Within r2SCAN+U+rVV10, Mn4SiO4(TeO3)Br2 (space group No. 11) is found to have a unit cell volume (30 atoms) of 456.6 Å³.
Within r²SCAN, IrCo5Ni (space group No. 107) (remark: doubtful) is found to have a unit cell volume of 159.6 Å³, a number of atoms in the cell of 14 and a volume per atom of 11.40 Å³.
Within r2SCAN+U, CaNiPd3O8 (space group No. 166) is found to have a volume of the conventional unit cell (hexagonal axes) of 523.0 Å³ and a number of atoms in the cell of 39.
Within r²SCAN, CGe2Si7 (space group R3m) is found to have a cell volume (hexagonal axes, Z = 3) of 560.9 Å³ and a volume per atom of 18.70 Å³.
InBP2 (space group No. 115) was studied in PET-MAD-S 1.6 (machine-learned potential), where its volume of the unit cell equals 71.23 Å³, its number of atoms in the cell equals 4 and its volume per atom equals 17.81 Å³.
PtAlF6 (space group No. 12) was studied in r2SCAN+rVV10, where its cell volume (Z = 2) equals 191.9 Å³ and its volume per atom equals 11.99 Å³.
Within r2SCAN+rVV10, KNa2Zr5Ni4Cu2Sn6 (space group P3m1) is found to have a conventional cell volume of 462.8 Å³, a number of formula units Z of 1 and a volume per atom of 23.14 Å³.
Within SG4, NbWB2 (space group No. 26) is found to have a cell volume V of 85.61 Å³ and a number of atoms in the cell of 8.
CsLiCu2Br4 (space group No. 23) was studied in mBEEF, where its unit cell volume equals 551.0 Å³ and its number of formula units Z equals 2.
BiGaO3 (space group No. 99) was studied in MACE-MPA-0+D3(BJ) (machine-learned potential), where its unit-cell volume equals 65.76 Å³, its number of atoms in the cell equals 5 and its volume per atom equals 13.15 Å³.
BaMg3Ga2 (space group C2/m) was studied in MACE-MPA-0 (machine-learned potential), where its volume of the conventional unit cell equals 625.5 Å³, its number of atoms in the cell equals 24 and its volume per atom equals 26.06 Å³.
Within r2SCAN+rVV10, La2Os2I (space group P63/mmc) is found to have a conventional cell volume of 286.3 Å³ and a number of atoms in the cell of 10.